Simulation summary

- ferroelectric LiTaO3 (R3c): r2SCAN meta-GGA spontaneous electric polarisation (Ps) 61.4 μC/cm2, upper limit of the energy barrier to polarisation reversal 16.7 meV per atom, polar well depth ΔE per atom (upper bound) 16.7 meV per atom, upper limit of the intrinsic coercive field 6.4 MV/cm, excess energy of the non-polar reference phase over the polar crystal 16.7 meV per atom; vs lab value: spontaneous polarisation = 50 μC/cm² (lithium niobate type, maximum value)